When K2CaCuBr5 (Cmc21) is calculated with r2SCAN+SOC, the spin-orbit-induced spin splitting in the valence band is 19 meV, the k-linear spin-splitting coefficient of the valence band is 0.25 eV Å and the conduction band spin-splitting energy is 0.00 meV. When trigonal AuNiSb₂ (P3̄m1, no. 164) is calculated with r²SCAN, the 400–700 nm absorption cross section per volume of a sphere in water in the small-particle limit is 13 μm²/μm³ and the 700–1350 nm absorption cross section per volume of a sphere in water in the small-particle limit is 3.4 μm²/μm³. When InGa3Al4As8 (R3m) is calculated with MACE-MPA-0+D3(BJ) (machine-learned potential), the G_VRH is 32.99 GPa, the isotropic Young's modulus in the Voigt–Reuss–Hill (VRH) scheme is 86.75 GPa, the elastic tensor component C11 is 133.1 GPa, the elastic tensor component C12 is 56.70 GPa, the elastic tensor component C13 is 45.55 GPa and the elastic tensor component C33 is 140.7 GPa. We ran r2SCAN+rVV10 on Hf-Al-Zn-O glass (cation ratio Hf:Al:Zn = 49:40:11) (remark: a learned potential made the glass) and found that its material density is 7.07 g cm⁻³. When tetragonal Pd₉V₂Zn (P4/mmm, no. 123) is calculated with r2SCAN+SOC, the magnetic anisotropy constant K is -0.045 MJ/m³ and the magneto-crystalline anisotropy energy E_MCA is -0.024 meV per magnetic atom. When TiTeSe (C2/m) is calculated with r2SCAN+rVV10, the L* (CIELAB colour) is 64, the a* (CIELAB colour) is 5, the CIELAB b* (+ yellow, − blue) is 0.00 and the CIE 1976 a,b chroma is 5. We ran HSE06+SOC on positive charge carriers (holes) in monoclinic Al₄CdO₇ (C2/c, no. 15) and found that its (S²σ/τ)_max at T = 300 K is 14 ×10¹⁰ W/(m K² s), its (S²σ/τ)_max at T = 600 K is 18 ×10¹⁰ W/(m K² s) and its (S²σ/τ)_max at T = 900 K is 20 ×10¹⁰ W/(m K² s). We ran HSE06 on tetragonal BInLi₂S₄ (I4̄, no. 82) and found that its calculated direct band gap is 4.145 eV.